DFT results

| Crystal | Symmetry | Functional | Volume of the unit cell [Å³] | Number of atoms in the cell | Volume per atom [Å³] |
|---|---|---|---|---|---|
| tetragonal ZrCO₄ | #121 | r²SCAN+rVV10 | 110.2 | 12 | 9.180 |